Simulation summary

Ba$_{2}$LaO$_{6}$Ta (P2$_{1}$/c, monoclinic), +2.4% biaxial strain in the (010) plane, other dimensions held; DFT-r2SCAN (remark: doubtful: two programs disagree under PBEsol); strain-induced change in total energy 15.86 meV per atom